formula & symmetry & functional & result & expt. \\
\hline
trigonal Ti$_{4}$CNS$_{2}$ & No. 164 & r2SCAN & ΔE$_{hull}$ 17 meV/atom; cohesive energy 6.23 eV per atom; total density of states (TDOS) at E$_{F}$ 0.42 per eV per atom; bare linear specific-heat coefficient γ$_{b}$ 7.84 mJ/(mol K²); density ρ 4.75 g cm⁻³ & - \\
monoclinic Zr$_{8}$Co$_{2}$C & No. 12 & r2SCAN & ΔE$_{hull}$ 50 meV/atom; cohesive energy 5.96 eV per atom; total density of states (TDOS) at E$_{F}$ 0.93 per eV per atom; bare linear specific-heat coefficient γ$_{b}$ 24.2 mJ/(mol K²); density ρ 6.78 g cm⁻³ & - \\
ZrZn2Si & P4/mmm & r2SCAN & ΔE$_{hull}$ 81 meV/atom; cohesive energy 3.74 eV per atom; total density of states (TDOS) at E$_{F}$ 0.24 per eV per atom; bare linear specific-heat coefficient γ$_{b}$ 2.28 mJ/(mol K²); density ρ 6.59 g cm⁻³ & - \\
Pd14CuAl & Amm2 & r2SCAN & ΔE$_{hull}$ 32 meV/atom; cohesive energy 4.21 eV per atom; total density of states (TDOS) at E$_{F}$ 1.10 per eV per atom; bare linear specific-heat coefficient γ$_{b}$ 41.6 mJ/(mol K²); density ρ 11.18 g cm⁻³ & - \\
monoclinic La$_{2}$AgAl$_{2}$ & No. 12 & r2SCAN & ΔE$_{hull}$ 45 meV/atom; cohesive energy 3.99 eV per atom; total density of states (TDOS) at E$_{F}$ 0.56 per eV per atom; bare linear specific-heat coefficient γ$_{b}$ 6.55 mJ/(mol K²); density ρ 5.79 g cm⁻³ & - \\
monoclinic ScNi$_{8}$P$_{2}$ & No. 12 & r2SCAN & ΔE$_{hull}$ 40 meV/atom; cohesive energy 4.87 eV per atom; total density of states (TDOS) at E$_{F}$ 0.65 per eV per atom; bare linear specific-heat coefficient γ$_{b}$ 16.9 mJ/(mol K²); density ρ 7.51 g cm⁻³ & - \\
YMg4Pt2 & P42/mnm & r2SCAN & ΔE$_{hull}$ 73 meV/atom; cohesive energy 3.91 eV per atom; total density of states (TDOS) at E$_{F}$ 0.51 per eV per atom; bare linear specific-heat coefficient γ$_{b}$ 8.33 mJ/(mol K²); density ρ 6.81 g cm⁻³; E$_{form}$ (SOC) -0.699 eV per atom & - \\
RhPd14Pt & Amm2 & r2SCAN & ΔE$_{hull}$ 26 meV/atom; cohesive energy 4.26 eV per atom; total density of states (TDOS) at E$_{F}$ 1.19 per eV per atom; bare linear specific-heat coefficient γ$_{b}$ 45.0 mJ/(mol K²); density ρ 12.39 g cm⁻³; E$_{form}$ (SOC) 0.018 eV per atom & - \\
orthorhombic Cr$_{2}$Ru$_{5}$Ir & No. 38 & r2SCAN & ΔE$_{hull}$ 30 meV/atom; cohesive energy 5.73 eV per atom; total density of states (TDOS) at E$_{F}$ 0.57 per eV per atom; bare linear specific-heat coefficient γ$_{b}$ 10.72 mJ/(mol K²); density ρ 12.35 g cm⁻³; E$_{form}$ (SOC) -0.033 eV per atom & - \\
tetragonal SrIrCuGe$_{2}$ & No. 119 & r2SCAN & ΔE$_{hull}$ 86 meV/atom; cohesive energy 4.59 eV per atom; total density of states (TDOS) at E$_{F}$ 0.46 per eV per atom; bare linear specific-heat coefficient γ$_{b}$ 5.40 mJ/(mol K²); density ρ 8.56 g cm⁻³; E$_{form}$ (SOC) -0.470 eV per atom & - \\
NiSn4 & P4/mmm & r2SCAN & ΔE$_{hull}$ 88 meV/atom; cohesive energy 3.54 eV per atom; total density of states (TDOS) at E$_{F}$ 0.42 per eV per atom; bare linear specific-heat coefficient γ$_{b}$ 4.95 mJ/(mol K²); density ρ 7.49 g cm⁻³; E$_{form}$ (SOC) 0.008 eV per atom & - \\
Li5Cr2O8 & P-1 & r2SCAN+U & ΔE$_{hull}$ 47 meV/atom; total density of states (TDOS) at E$_{F}$ 0.36 per eV per atom; bare linear specific-heat coefficient γ$_{b}$ 12.6 mJ/(mol K²); density ρ 2.55 g cm⁻³ & - \\
hexagonal RhZn$_{2}$Al$_{6}$ & No. 189 & r2SCAN & ΔE$_{hull}$ 71 meV/atom; cohesive energy 3.57 eV per atom; total density of states (TDOS) at E$_{F}$ 0.31 per eV per atom; bare linear specific-heat coefficient γ$_{b}$ 6.57 mJ/(mol K²); density ρ 4.78 g cm⁻³ & - \\
triclinic HfZr$_{3}$Nb & No. 2 & r2SCAN & ΔE$_{hull}$ 99 meV/atom; cohesive energy 5.89 eV per atom; total density of states (TDOS) at E$_{F}$ 1.17 per eV per atom; bare linear specific-heat coefficient γ$_{b}$ 13.80 mJ/(mol K²); density ρ 8.23 g cm⁻³; E$_{form}$ (SOC) 0.079 eV per atom & - \\
monoclinic Ti$_{3}$Pd$_{4}$P$_{4}$ & No. 6 & r2SCAN & ΔE$_{hull}$ 25 meV/atom; cohesive energy 4.91 eV per atom; total density of states (TDOS) at E$_{F}$ 0.19 per eV per atom; bare linear specific-heat coefficient γ$_{b}$ 4.8 mJ/(mol K²); density ρ 6.84 g cm⁻³ & - \\
hexagonal SrRh$_{2}$Ga$_{3}$ & No. 191 & r2SCAN & ΔE$_{hull}$ 108 meV/atom; cohesive energy 4.16 eV per atom; total density of states (TDOS) at E$_{F}$ 0.51 per eV per atom; bare linear specific-heat coefficient γ$_{b}$ 7.26 mJ/(mol K²); density ρ 7.65 g cm⁻³ & - \\
Ba4PtAg2 & C2/m & r2SCAN & ΔE$_{hull}$ 26 meV/atom; cohesive energy 3.23 eV per atom; total density of states (TDOS) at E$_{F}$ 0.57 per eV per atom; bare linear specific-heat coefficient γ$_{b}$ 9.38 mJ/(mol K²); density ρ 5.69 g cm⁻³; E$_{form}$ (SOC) -0.414 eV per atom & - \\
hexagonal La$_{5}$Al$_{5}$Sn & No. 187 & r2SCAN & ΔE$_{hull}$ 11 meV/atom; cohesive energy 4.30 eV per atom; total density of states (TDOS) at E$_{F}$ 0.74 per eV per atom; bare linear specific-heat coefficient γ$_{b}$ 19.2 mJ/(mol K²); density ρ 5.41 g cm⁻³; E$_{form}$ (SOC) -0.581 eV per atom & - \\
orthorhombic La$_{2}$Mg$_{4}$RhPd & No. 38 & r2SCAN & ΔE$_{hull}$ 0.0 meV/atom; cohesive energy 3.54 eV per atom; total density of states (TDOS) at E$_{F}$ 0.60 per eV per atom; bare linear specific-heat coefficient γ$_{b}$ 11.36 mJ/(mol K²); density ρ 5.18 g cm⁻³ & - \\
CuAuAl & I4mm & r2SCAN & ΔE$_{hull}$ 13 meV/atom; cohesive energy 3.92 eV per atom; total density of states (TDOS) at E$_{F}$ 0.25 per eV per atom; bare linear specific-heat coefficient γ$_{b}$ 1.74 mJ/(mol K²); density ρ 11.08 g cm⁻³; E$_{form}$ (SOC) -0.305 eV per atom & - \\
cubic U$_{3}$Cu$_{3}$Sn$_{4}$ & No. 220 & r2SCAN & ΔE$_{hull}$ 0.0 meV/atom; cohesive energy 4.36 eV per atom; total density of states (TDOS) at E$_{F}$ 0.67 per eV per atom; bare linear specific-heat coefficient γ$_{b}$ 15.8 mJ/(mol K²); density ρ 10.31 g cm⁻³; E$_{form}$ (SOC) -0.253 eV per atom & Sommerfeld coefficient = 1140 mJ/(mol K²) (Y3Au3Sb4 type, polycrystal, C/T extrapolated to 0 K including low-temperature upturn, antiferromagnetic state) \\
tetragonal Ag$_{6}$AlSn & No. 123 & r2SCAN & ΔE$_{hull}$ 56 meV/atom; cohesive energy 2.99 eV per atom; total density of states (TDOS) at E$_{F}$ 0.29 per eV per atom; bare linear specific-heat coefficient γ$_{b}$ 5.44 mJ/(mol K²); density ρ 9.28 g cm⁻³; E$_{form}$ (SOC) 0.017 eV per atom & - \\
monoclinic YbMn$_{4}$Cm$_{3}$O$_{12}$ & No. 6 & r2SCAN+U & ΔE$_{hull}$ 11 meV/atom; total density of states (TDOS) at E$_{F}$ 0.22 per eV per atom; bare linear specific-heat coefficient γ$_{b}$ 0.63 ×10⁻⁴ k_B/K per atom; density ρ 9.41 g cm⁻³; total magnetization 6 μB per formula unit & - \\
cubic HfCuAuZn & No. 216 & r2SCAN & ΔE$_{hull}$ 54 meV/atom; cohesive energy 4.11 eV per atom; total density of states (TDOS) at E$_{F}$ 0.34 per eV per atom; bare linear specific-heat coefficient γ$_{b}$ 3.20 mJ/(mol K²); density ρ 13.08 g cm⁻³; E$_{form}$ (SOC) -0.345 eV per atom & - \\